Calculations on B-Ho₂O₃ with r2SCAN yield a molar heat capacity at constant volume at 50 K of 21.0 J/(mol K), a molar heat capacity at constant volume at 100 K of 47.5 J/(mol K), a molar heat capacity at constant volume at 200 K of 83.5 J/(mol K), a molar heat capacity at constant volume at 298 K of 101.5 J/(mol K), a molar heat capacity at constant volume at 600 K of 118.0 J/(mol K) and a molar heat capacity at constant volume at 1000 K of 122.0 J/(mol K). Experimentally, Ho2O3 (Ia-3) has a heat capacity of 114 J/(mol K) (powder, 293.1 K).
With r2SCAN, we obtain for CuSbF7 (Imma) a molar heat capacity at constant volume at 50 K of 49.5 J/(mol K), a molar heat capacity at constant volume at 100 K of 98.1 J/(mol K), a molar heat capacity at constant volume at 200 K of 155.7 J/(mol K), a molar heat capacity at constant volume at 298 K of 183.6 J/(mol K), a molar heat capacity at constant volume at 600 K of 211.5 J/(mol K) and a molar heat capacity at constant volume at 1000 K of 219.6 J/(mol K).
Calculations on Y₃MnGaS₇ (P6₃, no. 173) with r2SCAN yield a molar heat capacity at constant volume at 50 K of 66 J/(mol K), a molar heat capacity at constant volume at 100 K of 162 J/(mol K), a molar heat capacity at constant volume at 200 K of 247 J/(mol K), a molar heat capacity at constant volume at 298 K of 274 J/(mol K), a molar heat capacity at constant volume at 600 K of 293 J/(mol K) and a molar heat capacity at constant volume at 1000 K of 296 J/(mol K).
With r2SCAN+rVV10, we obtain for BaAsSe3 (P21/c) a molar heat capacity at constant volume at 50 K of 58.0 J/(mol K), a molar heat capacity at constant volume at 100 K of 91.5 J/(mol K), a molar heat capacity at constant volume at 200 K of 113.0 J/(mol K), a molar heat capacity at constant volume at 298 K of 119.0 J/(mol K), a molar heat capacity at constant volume at 600 K of 123.0 J/(mol K) and a molar heat capacity at constant volume at 1000 K of 124.0 J/(mol K).
With r2SCAN+U, we obtain for CuFeAsO6 (C2/c) a molar heat capacity at constant volume at 50 K of 15.3 J/(mol K), a molar heat capacity at constant volume at 100 K of 51.3 J/(mol K), a molar heat capacity at constant volume at 200 K of 117.9 J/(mol K), a molar heat capacity at constant volume at 298 K of 159.3 J/(mol K), a molar heat capacity at constant volume at 600 K of 204.3 J/(mol K) and a molar heat capacity at constant volume at 1000 K of 216.9 J/(mol K).
With r2SCAN, we obtain for CaMg(AsO₄)F (C2/c, no. 15) a molar heat capacity at constant volume at 50 K of 20.0 J/(mol K), a molar heat capacity at constant volume at 100 K of 60.8 J/(mol K), a molar heat capacity at constant volume at 200 K of 118.4 J/(mol K), a molar heat capacity at constant volume at 298 K of 148.8 J/(mol K), a molar heat capacity at constant volume at 600 K of 182.4 J/(mol K) and a molar heat capacity at constant volume at 1000 K of 192.8 J/(mol K).
With r2SCAN, we obtain for La₂MgSiO₆ (R3̄, no. 148) a molar heat capacity at constant volume at 50 K of 27 J/(mol K), a molar heat capacity at constant volume at 100 K of 72 J/(mol K), a molar heat capacity at constant volume at 200 K of 143 J/(mol K), a molar heat capacity at constant volume at 298 K of 185 J/(mol K), a molar heat capacity at constant volume at 600 K of 229 J/(mol K) and a molar heat capacity at constant volume at 1000 K of 242 J/(mol K).
Calculations on Cu3PtO6 (R3) with r2SCAN yield a molar heat capacity at constant volume at 50 K of 21 J/(mol K), a molar heat capacity at constant volume at 100 K of 70 J/(mol K), a molar heat capacity at constant volume at 200 K of 150 J/(mol K), a molar heat capacity at constant volume at 298 K of 192 J/(mol K), a molar heat capacity at constant volume at 600 K of 233 J/(mol K) and a molar heat capacity at constant volume at 1000 K of 243 J/(mol K).